Computed values

Q: What does r2SCAN+rVV10 give for calcite-type GaBO₃ (R-3c, #167)?
A: The unit cell volume (hexagonal axes, Z = 6) is 255.2 Å³ and the volume per atom is 8.505 Å³.

Q: What does r2SCAN meta-GGA give for hexagonal Pd₂As?
A: The conventional cell volume (9 atoms) is 140.8 Å³.

Q: What does vdW-DF3-opt1 give for tetragonal InPb₂O₃F (P4/nmm, #129)?
A: The unit cell volume (14 atoms) is 222.9 Å³.

Q: What does GGA-PBEsol give for K2NaYb3S6 (C2/m)?
A: The unit-cell volume is 566.9 Å³ and the number of atoms in the cell is 24.

Task: estimate the GGA-PBEsol result for GaPbIO6 (P312).
Answer: unit cell volume (9 atoms) 124.8 Å³

Q: What does CAM-B3LYP give for monoclinic BiLaRb₂S₄ (P2/m, #10)?
A: The volume of the conventional unit cell is 241.9 Å³ and the number of atoms in the cell is 8.

Task: estimate the r2SCAN meta-GGA result for rhombohedral TaAu₂Se (R-3m, #166).
Answer: unit-cell volume (hexagonal axes) 246.0 Å³, number of atoms in the cell 12 and volume per atom 20.50 Å³

Q: What does r2SCAN meta-GGA give for ilmenite-type SnZnO₃?
A: The unit cell volume (hexagonal axes, 30 atoms) is 341.9 Å³.